Calculated properties

Sb₄Se₃S₃ (010) in Pmc2₁, S termination above Sb, S, Se and Sb, from the bulk band edges by r²SCAN+rVV10 → surface ionisation energy 6.14 eV
Fm-3m Al(111) on I-42d AgGaTe2(101) by r²SCAN+rVV10 → shortest interfacial contact distance 2.53 Å, interfacial dipole shift -0.278 eV
Na4CdZnSi4O12 in C2 by r²SCAN shifted to the HSE06 gap → lowest photon energy with direct absorption coefficient α_dir ≥ 1 μm⁻¹ 5.53 eV, calculated offset of the absorption onset above the band gap 0.28 eV, lowest photon energy with direct absorption coefficient α_dir ≥ 10 μm⁻¹ 6.50 eV, direct contribution to the absorption coefficient at 589 nm 0.00 per μm, η_max of an ideal 0.5 μm thick solar cell (direct transitions only) 0.0 %
InNb₀.₉Ta₀.₁O₄ in P2/c, random substitutional alloy by HSE06 → conduction band edge near k = (0.04, 0.5, −0.13) relative to the VBM 4.91 eV, bandgap to the lowest conduction state at the zone-edge wave vector (0, 0.5, 0) 4.92 eV, conduction band edge near k = (0.23, 0, −0.4) relative to the VBM 4.92 eV, conduction band edge near k = (0.27, 0.5, −0.36) relative to the VBM 5.11 eV
Ti-Rh-Pd compound Ti₆RhPd in Pm3̄, lattice fixed to that of V₆RhPd by r2SCAN → longitudinal sound velocity vl (polycrystalline) 6.644 km/s, polycrystalline transverse sound velocity 2.489 km/s, Debye temperature from elastic constants 353.2 K
Ba2ZnSi2O7 in C2/c by an optimally tuned hybrid (PBE-based) → short-range HFX fraction αSR (tuned) 32.6 %, ⟨r²⟩ − ⟨r⟩² of the Wannier function used for tuning 1.18 Å²
COSe in R3m, +3% biaxial strain in the (10-10) plane by DD-r²SCANH → calculated minimum vertical band gap 7.775 eV
C₂₀H₂₂Ag₂F₁₂O₄S₄ in P1̄ by r²SCAN+rVV10 → shear modulus 5.9 GPa, E 15.5 GPa, Poisson's ratio (μ) 0.31, ρ 2.16 g/cm3, bulk modulus of elasticity 12.9 GPa, A^U 0.97
V4PdPt5 in P4/mmm by r2SCAN → maximum spin moment within an atomic sphere 1.11 μB
sodium cerium copper telluride NaCeCuTe₃ in Cmcm by r²SCAN+rVV10 → ΔE_hull 43 meV atom⁻¹, atomization energy per atom 3.88 eV/atom, ρ 5.77 g/cm3, formation energy with SOC -1.030 eV/atom
SrCuInSe3 in P21/m, (010) surface, 8.1 Å film by HSE12 → calculated E_gap 2.57 eV
Zn₃S₂Te in I4̄m2 by PBEsol → me* 0.13 m_0
yttrium scandium oxide Y₇ScO₁₂ in C2/c, p-type conduction by HSE06 with spin–orbit coupling (remark: The holes are so heavy that they may hop rather than move in bands, which the calculation assumes) → thermopower at 300 K for a doping level of 1e+18 cm⁻³ 761 μV/K, thermopower at 300 K for a doping level of 1e+19 cm⁻³ 563 μV/K, thermopower at 300 K for a doping level of 1e+20 cm⁻³ 364 μV/K, thermopower at 300 K for a doping level of 1e+21 cm⁻³ 167 μV/K
Mn2Pd3Cu2 in C2/m by r2SCAN → density of states at the Fermi energy 0.38 per eV per atom
ScZn₂SbO₆ in R3, for T = 300 K by r2SCAN → frequency at 50% cumulative lattice thermal conductivity for 100 nm grains 79 cm^-1, frequency at 90% cumulative lattice thermal conductivity for 100 nm grains 278 cm^-1
Ce₂HSe₂F in P6̄m2 by r2SCAN → ΔE_hull 6 meV atom⁻¹, atomization energy per atom 5.15 eV/atom, ρ 6.37 g/cm3